Calculations on HfGa2-type TiAl₂ ((001)-plane biaxial strain: +1.5%, cell clamped out of plane) with PBEsol yield a DOS within ~0.4 eV of EF of 0.470 states/eV per atom, an E_strain of 5.531 meV per atom and an average in-plane stress (tensile positive) of 3.902 GPa.

With r2SCAN, we obtain for VWMoPd [I4mm] a DOS within ~0.4 eV of EF of 0.670 states/eV per atom.

With HSE06, we obtain for MgIrRuCoC [Pmmm] (m/n superlattice, m = 3, n = 3) a DOS within ~0.4 eV of EF of 0.335 states/eV per atom.

With r2SCAN-L, we obtain for Ta₄NbMo [P4/mmm] a DOS within ~0.4 eV of EF of 1.170 states/eV per atom.

With OFR2, we obtain for Ti₃Mo₃PtAl [R3] a DOS within ~0.4 eV of EF of 0.931 states/eV per atom.

With MS2, we obtain for Au4In3Sb3 [P3m1] a DOS within ~0.4 eV of EF of 0.395 states/eV per atom.

Calculations on Co₂Pd₂Ni₅ [C2/m] with BLYP yield a DOS within ~0.4 eV of EF of 1.320 states/eV per atom, a spin polarisation in the vicinity of the Fermi level of -68.92 % and a highest spin moment of any atom of 1.810 Bohr magnetons.

With HSE06, we obtain for Hg_In (site 1 of 2) in Pd₃InAs [P1] (on 1 of 6 sublattice sites) a DOS within ~0.4 eV of EF of 0.298 states/eV per atom.

Calculations on FeCo₄Pt [Amm2] with r2SCAN yield a DOS within ~0.4 eV of EF of 0.779 states/eV per atom, a spin polarisation in the vicinity of the Fermi level of -66.04 % and a highest spin moment of any atom of 2.948 Bohr magnetons.

Calculations on neutral Hf_Sb in HfZrSbAs [P3̄m1] (32-atom simulation cell) with r2SCAN+SOC yield a DOS within ~0.4 eV of EF of 0.478 states/eV per atom.

With PBEsol, we obtain for Ni_Cr in Zr₂CrZn [P4/mmm] (on 1 of 8 sublattice sites) a DOS within ~0.4 eV of EF of 1.088 states/eV per atom, a spin polarisation in the vicinity of the Fermi level of -10.54 % and a highest spin moment of any atom of 0.749 Bohr magnetons.

With r2SCAN, we obtain for neutral V_Ir (next to 10 Ir and 2 Si) in Ir₇Si [Fm3̄m] (32-atom simulation cell) (remark: doubtful: the k-mesh, or the interpolation on it, may be too coarse) a DOS within ~0.4 eV of EF of 0.758 states/eV per atom.

With rev-vdW-DF2+SOC, we obtain for tin ditelluride (SnTe₂) [P6̄m2] (remark: doubtful) a DOS within ~0.4 eV of EF of 0.566 states/eV per atom.

With HSE06, we obtain for Pt_Ni (next to 7 Ni and 5 Ti) in Ti₂Ni₃ [Cmcm] (x_Pt = 16.7%) a DOS within ~0.4 eV of EF of 0.451 states/eV per atom.

With LDA, we obtain for V₅B₆ [Cmmm] ((001) plane strained biaxially by +2.4%) a DOS within ~0.4 eV of EF of 0.400 states/eV per atom.

With r2SCAN+rVV10, we obtain for neutral Oᵢ in Sc₄TeSe₃ [Pmmm] (32-atom simulation cell) (remark: doubtful: the average over energy may be far from the value at the Fermi level itself, and can even change the other way) a DOS within ~0.4 eV of EF of 0.585 states/eV per atom.

With LDA, we obtain for pyrite copper disulfide a DOS within ~0.4 eV of EF of 0.482 states/eV per atom.

Calculations on Ga3AlP2Sb2 [P3m1] with PBEsol yield a DOS within ~0.4 eV of EF of 0.081 states/eV per atom.

With r2SCAN+SOC, we obtain for neutral Teᵢ in NaZr₂AsTe₂ [R3̄m] (24-atom simulation cell) a DOS within ~0.4 eV of EF of 0.274 states/eV per atom.

With r2SCAN+SOC, we obtain for neutral V_Ir (site 2 of 2) in iridium (Ir) [C2/m] (27-atom simulation cell) a DOS within ~0.4 eV of EF of 1.044 states/eV per atom.

Calculations on Ag_Zn (6-fold site) in Hf₃Zn₃N [Fd3̄m] (on 1 of 12 sublattice sites) with r2SCAN yield a DOS within ~0.4 eV of EF of 0.556 states/eV per atom.

With PBEsol, we obtain for NaPb3Ta2O9 [P-3m1] a DOS within ~0.4 eV of EF of 0.668 states/eV per atom.

With PBEsol+SOC, we obtain for iron(II) selenate (FeSeO₄) [Cmcm] (remark: not the ground state) a DOS within ~0.4 eV of EF of 0.491 states/eV per atom, a highest spin moment of any atom of 3.160 Bohr magnetons and a max. abs. orbital moment on a single atom of 0.022 Bohr magnetons.

Calculations on neutral Co_Si in ThCr2Si2-type LaCo₂Si₂ [I4/mmm] (25-atom simulation cell) with AM05 yield a DOS within ~0.4 eV of EF of 0.825 states/eV per atom.